Calculated properties

r²SCAN+U predicts that Ni$_{3}$Cd$_{3}$Sb$_{4}$O$_{16}$ (P2$_{1}$/c) has a formation enthalpy of -1.4 eV atom⁻¹.
r²SCAN gives Ga$_{3}$Ru$_{2}$Mg$_{2}$ (C2/m) a formation enthalpy of -0.3 eV atom⁻¹.
r²SCAN gives Sn$_{2}$Pd$_{3}$Na (P6mm) a formation enthalpy of -0.5 eV atom⁻¹.
r²SCAN gives Ba3SiO5 (P-43m) a formation enthalpy of -3.1 eV atom⁻¹.
r²SCAN predicts that Ba8PtAu2In (P2/m) has a formation enthalpy of -0.5 eV atom⁻¹.
r²SCAN gives NbHf$_{2}$C$_{3}$ (I4/mmm) a formation enthalpy of -1.0 eV atom⁻¹.
r²SCAN predicts that CuIrK$_{2}$H$_{6}$ (P-3m1) has a formation enthalpy of -0.4 eV atom⁻¹.
r²SCAN predicts that CsCl-type WTa has a formation enthalpy of -0.1 eV atom⁻¹.
r²SCAN+rVV10 gives Sb$_{2}$CNH$_{3}$F$_{14}$ (P2$_{1}$/m) a formation enthalpy of -2.0 eV atom⁻¹.
GGA-PBEsol gives InCuCoCr (P4/nmm) (1:1 superlattice) a formation enthalpy of 0.2 eV atom⁻¹.
r²SCAN gives LaMnRuC2 (I-4m2) a formation enthalpy of -0.1 eV atom⁻¹.
r²SCAN gives Co$_{4}$SrB$_{4}$ (P4$_{2}$/n) a formation enthalpy of -0.2 eV atom⁻¹.